Calculated properties

Task: estimate the DFT-r2SCAN result for CuNi$_{15}$Co$_4$ in P4/mmm, no. 123.
Answer: conventional cell volume (Z = 1) 212.8 Å³ and volume per atom 10.64 Å³

Task: estimate the DFT-r2SCAN result for ordered Cs$_{0.8}$Rb$_{0.2}$Au in I4/m, no. 87.
Answer: unit-cell volume 937.2 Å³ and number of atoms in the cell 20

Task: estimate the PET-OMat-S (machine-learned potential) result for ordered InP$_{0.6}$As$_{0.4}$ in R3m, no. 160.
Answer: volume of the conventional unit cell (hexagonal axes) 830.9 Å³ and number of atoms in the cell 30

Q: What does vdW-DF give for B2 nickel monoaluminide?
A: The unit cell volume is 25.32 Å³ and the number of formula units Z is 1.

Q: What does DFT-PBE give for V$_3$B$_4$P in P-6m2, no. 187?
A: The unit-cell volume is 72.96 Å³ and the number of formula units Z is 1.

Task: estimate the HSEsol result for half-Heusler BiPdDy (remark: not the ground state).
Answer: unit cell volume (Z = 4) 288.5 Å³

Task: estimate the r2SCAN+U result for Ba3V2O7 in I4/mmm.
Answer: unit cell volume (Z = 2) 337.0 Å³

Task: estimate the DFT-r2SCAN result for Rb$_2$KF$_3$ in I4/mmm, no. 139.
Answer: cell volume V 349.6 Å³, number of formula units Z 2 and volume per atom 29.13 Å³

Task: estimate the DFT-PBEsol result for B2 ScCu in Pm-3m, no. 221.
Answer: volume of the conventional unit cell (Z = 1) 32.85 Å³

Q: What does BEEF-vdW give for sinoite (disilicon dinitride oxide)?
A: The cell volume V is 240.8 Å³ and the number of formula units Z is 4.

Q: What does optPBE-vdW give for RhFeBaP$_2$ in I-4m2, no. 119?
A: The cell volume V (Z = 2) is 192.7 Å³ and the volume per atom is 19.27 Å³.

Q: What does DFT-r2SCAN give for CuNiSrSi$_2$ in I-4m2, no. 119?
A: The unit cell volume is 168.1 Å³ and the number of formula units Z is 2.

Task: estimate the DFT-r2SCAN result for Pt$_2$Nb$_3$Ti$_3$ in R32, no. 155.
Answer: unit cell volume (hexagonal axes, 24 atoms) 396.5 Å³

Task: estimate the rigid-ion Morse (force field) result for Zr$_2$GeSiO$_8$ in Pmmm, no. 47.
Answer: unit cell volume 132.4 Å³, number of atoms in the cell 12 and volume per atom 11.03 Å³

Q: What does BLYP give for Cu$_2$CaGeSi in I4mm, no. 107?
A: The unit cell volume is 180.9 Å³, the number of formula units Z is 2 and the volume per atom is 18.09 Å³.

Task: estimate the rev-vdW-DF2 result for CuLa$_3$GeSe$_7$ in P6$_3$, no. 173.
Answer: unit cell volume 610.1 Å³ and number of atoms in the cell 24

Task: estimate the DFT-PBE result for Hf$_3$Ge$_2$O$_{10}$ in P-1, no. 2.
Answer: unit cell volume (Z = 1) 169.0 Å³

Q: What does r2SCAN+rVV10 give for Zr2Se3Br in P-3m1?
A: The unit cell volume is 305.4 Å³ and the number of formula units Z is 2.

Q: What does DFT-r2SCAN give for LuAg4 in I4/m?
A: The cell volume V (Z = 2) is 186.1 Å³.

Q: What does DFT-PBE give for ScAlO$_3$ (scandium orthoaluminate) in C2/c, no. 15?
A: The unit cell volume (Z = 8) is 458.8 Å³.

Q: What does DFT-r2SCAN give for PtCu2Al3 in Fmm2?
A: The cell volume (Z = 4) is 337.1 Å³.

Q: What does DFT-PBEsol give for CrTa$_4$ in I4/m, no. 87?
A: The cell volume V is 164.2 Å³, the number of atoms in the cell is 10 and the volume per atom is 16.42 Å³.

Q: What does MS-B86bl give for SnPb$_3$Se$_4$ in P4/mmm, no. 123?
A: The cell volume V (Z = 1) is 232.5 Å³.

Task: estimate the r2SCAN+rVV10 result for hexachlorobenzene (perchlorobenzene).
Answer: cell volume V (24 atoms) 428.3 Å³ and volume per atom 17.85 Å³